DFT results

Zn6SSe4Te [P3m1] was studied in MACE-MPA-0 (machine-learned potential), where its unit cell volume equals 289.5 Å³ and its number of formula units Z equals 1. Within r2SCAN meta-GGA, cubic ZnIn2S4 [Fd-3m] is found to have a volume of the unit cell (56 atoms) of 1204 Å³. Within DFT-LDA, TiO2 [P42/nmc] is found to have a unit-cell volume (6 atoms) of 56.14 Å³ and a volume per atom of 9.356 Å³. Ag$_2$In [R3m, #160] was studied in MACE-MPA-0 (machine-learned potential), where its conventional cell volume (hexagonal axes) equals 181.5 Å³, its number of formula units Z equals 3 and its volume per atom equals 20.17 Å³. Within DFT (PBEsol), sodium hexafluorostannate [P-31m, #162] is found to have a unit cell volume of 124.2 Å³ and a number of formula units Z of 1. Cs$_2$AuGaCl$_6$ [Fm-3m, #225] was studied in SevenNet-0 (machine-learned potential), where its conventional cell volume (Z = 4) equals 1128 Å³ and its volume per atom equals 28.19 Å³. beta-manganese dioxide [P4$_2$/mnm, #136] was studied in r2SCAN+U, where its conventional cell volume equals 55.44 Å³ and its number of formula units Z equals 2. Within r2SCAN+D4, Ti$_2$Ag [I4/mmm, #139] is found to have a cell volume of 101.7 Å³ and a number of formula units Z of 2. TiPtCu2 [I4/mmm] was studied in PET-OMAD-S (machine-learned potential), where its unit cell volume (Z = 2) equals 106.3 Å³. cesium magnesium fluoride [Pm-3m, #221] was studied in r2SCAN meta-GGA, where its unit cell volume (5 atoms) equals 73.45 Å³ and its volume per atom equals 14.69 Å³. Sc$_2$MnS$_4$Cl$_2$ [I4/mmm, #139] was studied in DFT-LDA, where its conventional cell volume (18 atoms) equals 475.7 Å³ and its volume per atom equals 26.43 Å³. K3LiPd2O6 [C2/m] was studied in DFT (PBE), where its unit-cell volume equals 310.6 Å³ and its number of formula units Z equals 2.